Simulation summary

| Formula | Space group | System | Functional | Remark | Result |
|---|---|---|---|---|---|
| monoclinic ZrO₂ | P2₁/c | titanium substitutional on zirconium next to a nitrogen substitutional on oxygen | hybrid DFT (HSE06) | N_O–Ti_Zr(+7) may not be converged | metastable transition level ε(7+/6+) measured from the VBM 0.51 eV; metastable transition level ε(7+/6+) measured down from the CBM 4.70 eV |
| Li₂AgAsO₄ | I4̄2m | - | r2SCAN shifted to the HSE06 gap | - | refractive index in the long-wavelength limit 1.79; clamped-ion dielectric permittivity ε(∞) 3.20; 589 nm refractive index 1.82; long-wavelength birefringence 0.004; 589 nm birefringence 0.006; constringence 38 |
| PAt₃O₄ | Pbcn | - | r2SCAN+rVV10 | - | calculated Eg^dir 1.64 eV |
| Ta₃Nb₃As₃SbP₂ | C2 | - | optPBE-vdW | - | average volume per atom 18.0 Å3/atom |
| Na₂BiSbSe₄ (100) | C2 | - | DFT (r2SCAN) | - | E_surf 0.30 J/m2 |
| Zr₂PdZn | P4/mmm | - | DFT (r2SCAN) | - | real part of the relative permittivity at 633 nm -6.5; imaginary permittivity ε″ at 633 nm 20 |
| chalcopyrite AgGaS₂ | - | silicon substitutional on gallium | hybrid DFT (HSE06) | - | transition level ε(+/0) measured from the VBM 2.25 eV; transition level ε(+/0) measured down from the CBM 0.03 eV |
| triclinic CaGe₂O₅ | - | +2% biaxial strain in the (010) plane | hybrid DFT (HSE06) | - | calculated E_gap 4.28 eV |
| SrCuInS₃ | P2₁/m | tin substitutional on indium | r2SCAN with HSE06 band edges | - | transition level ε(+/0) measured from the VBM 0.86 eV; transition level ε(+/0) measured down from the CBM 0.81 eV; transition level ε(0/-) measured from the VBM 0.87 eV; transition level ε(0/-) measured down from the CBM 0.79 eV |
| MgCdTeSe | I2₁2₁2₁ | hole carriers | r2SCAN with spin–orbit coupling | - | Seebeck coefficient at 600 K and a carrier concentration of 1e+18 cm⁻³ 618 μV K⁻¹; Seebeck coefficient at 600 K and a carrier concentration of 1e+19 cm⁻³ 422 μV K⁻¹; Seebeck coefficient at 600 K and a carrier concentration of 1e+20 cm⁻³ 246 μV K⁻¹; Seebeck coefficient at 600 K and a carrier concentration of 1e+21 cm⁻³ 118 μV K⁻¹ |
| ZrN | P-62m | +2.4% biaxial strain in the (0001) plane, other dimensions held | DFT (PBEsol) | without LO-TO splitting | highest optical phonon frequency at Γ 620 1/cm |
| BaAg2GeSSe3 | P1 | - | DFT (PBEsol) | - | average volume per atom 25.1 Å3/atom |